DFT results

Q: What does DFT (r2SCAN) give for YPd2Ge(211) surface (Pnma)?
A: The work function φ is 4.0 eV.

Task: estimate the DFT (r2SCAN) result for the (10-11) surface of D019 WCo3 (P63/mmc) (ending in 2 Co over WCo).
Answer: work function φ 4.7 eV

Q: What does r²SCAN+rVV10 give for C14H14O4 (P-1)?
A: The average Bader volume of C is 8.9 Å³, the average Bader volume of H is 5.5 Å³ and the average Bader volume of O is 15.4 Å³.

Q: What does DFT (r2SCAN) give for Sc4Pd2ZnGa (R-3m)?
A: The ε2 at 3 eV excluding the intraband (Drude) term is 8.1 and the ε2 at 5 eV excluding the intraband (Drude) term is 11.

Q: What does r²SCAN+rVV10 give for K3NpSe4 (P2/c)?
A: The average Bader volume of K is 22.1 Å³, the average Bader volume of Np is 20.0 Å³ and the average Bader volume of Se is 41.2 Å³.

Task: estimate the r²SCAN+rVV10 result for a-Te35Sb33Si32 (remark: a learned potential made the glass).
Answer: density 4.975 g cm⁻³, Young's modulus 31.703 GPa, mean coordination 3.033, avg. bond length 2.649 angstrom and formation energy relative to the pure elements 0.090 eV per atom

Q: What does r²SCAN+rVV10 give for Cs3KCd2Cl8 (P-3m1)?
A: The Cl 3p orbital occupancy per atom is 5.7 and the normalized first moment of the occupied Cl 3p projected density of states about the VBM is -0.83 eV.

Task: estimate the r²SCAN+U result for angelellite (Fe4O3(AsO4)2).
Answer: root-mean-square displacement of Fe along one axis at 298 K 0.071 angstrom, root-mean-square displacement of As along one axis at 298 K 0.062 angstrom and root-mean-square displacement of O along one axis at 298 K 0.082 angstrom